First-principles data

- C7H8S (#4), under biaxial strain of +2.4% in the (010) plane: HSE06+BSE lowest direct exciton binding energy 1.284 eV, RI at 589 nm (incl. excitons) 1.863
- Mg5SnZn2 (#140): r²SCAN NN Zn–Zn separation 2.49 Å, Mg–Zn nearest-neighbor distance 2.78 Å, Mg–Sn nearest-neighbor distance 3.00 Å
- chalcopyrite GeP2Zn (#122), carriers: holes: a model fitted to full electron-phonon transport (PBEsol, on bands fitted to HSE06's, with spin-orbit coupling) optimal orientation-averaged p-type S²σ from a model fitted to full e-ph matrix elements 24 μW/(cm K²)
- AlCuPt2 (#123), positive charge carriers (holes): r2SCAN + spin-orbit coupling (remark: The undoped crystal's own electrons and holes change the coefficient by 10 μV/K or more up to 10²¹ per cm³ at 300 K, up to 10²¹ at 600 K and up to 10²¹ at 900 K, and the second set's often at heavier doping and lower temperature too. Those values hang on the overlap, and on giving electrons and holes the same relaxation time) Seebeck coefficient S at T = 300 K and doping concentration 1e+18 cm⁻³ 6 μV/K, Seebeck coefficient S at T = 300 K and doping concentration 1e+19 cm⁻³ 6 μV/K, Seebeck coefficient S at T = 300 K and doping concentration 1e+20 cm⁻³ 6 μV/K, Seebeck coefficient S at T = 300 K and doping concentration 1e+21 cm⁻³ 6 μV/K